[DFT-PBE] GeTe2Zn (space group I4/mcm): volume of the unit cell = 438.4 Å³, number of formula units Z = 4, volume per atom = 27.40 Å³
[DFT (r2SCAN)] AlNdNi (space group P-62m): volume of the unit cell = 173.4 Å³, number of formula units Z = 3
[EAM (force field)] CoFe2NiPt2 (space group P4mm): cell volume V (Z = 1) = 73.09 Å³, volume per atom = 12.18 Å³
[vdW-DF-cx] RbZnAs (space group P63/mmc): cell volume (Z = 2) = 165.9 Å³
[hybrid DFT (HSE06)] M-yttrium orthoniobate: volume of the unit cell = 293.4 Å³, number of formula units Z = 4
[DFT (r2SCAN)] LaRh5Si3 (space group Cmcm): unit cell volume (Z = 4) = 588.6 Å³
[DFT-PBEsol] AsCa2Cu2Sb (space group P-6m2): unit cell volume (6 atoms) = 125.9 Å³
[DFT-PBEsol] CuHg7 (space group Fmmm): conventional cell volume = 685.9 Å³, number of atoms in the cell = 32
[PET-OMat-S (machine-learned potential)] Ge2Pd5Sc (space group Immm): cell volume V = 269.6 Å³, number of formula units Z = 2, volume per atom = 16.85 Å³
[DFT-PBE] Al6CoPt (space group P-6m2): conventional cell volume (8 atoms) = 121.1 Å³, volume per atom = 15.13 Å³
[DFT (r2SCAN)] Ba2GdTaO6 (barium gadolinium tantalum oxide) (space group Fm-3m): conventional cell volume (40 atoms) = 618.4 Å³
[SevenNet-0 (machine-learned potential)] Cr2Rh3Cu (space group P4/mmm): volume of the unit cell (Z = 1) = 79.17 Å³